DFT results

compound & symmetry & theory & remark & magnetic moment [μB/formula unit] \\
\hline
NiFe & Pm-3m & DFT-PBE & - & 3.46 \\
MgFeGa & I4mm & HISS & not the ground state; doubtful: it relaxed to a cell whose proportions differ from the given one's by over 8% & 2.75 \\
L12 FePt$_3$ & Pm$\bar{3}$m & DFT (LDA) & not the ground state & 4.17 \\
Mg$_5$CrNi$_2$O$_8$ & P4/mmm & hybrid DFT (HSE06) & another spin order may be lower & 7.39 \\
Cu$_3$VO$_3$ & P6$_3$/mmc & r²SCAN+U & the magnetic order is undecided & 2.09 \\
Cs$_3$Tl$_2$Sn$_4$ & Immm & DFT (r2SCAN) & - & 0.00 \\
LiBa$_2$NpO$_6$ & I4/m & DFT (r2SCAN) & - & 0.00 \\
K$_3$TaS$_4$ & Pnma & r²SCANh & - & 0.00 \\
Ru$_5$Pt$_2$Ni & R$\bar{3}$m & DFT-PBEsol & another spin order may be lower & 0.85 \\
MnCo3 & R-3m & BEEF-vdW & - & 7.94 \\
TaVS$_2$Se$_2$ & P3m1 & DFT-PBEsol & another spin order may be lower & 0.79 \\
CoF4 & P1 & r²SCAN+U & the magnetic order is undecided & 0.33 \\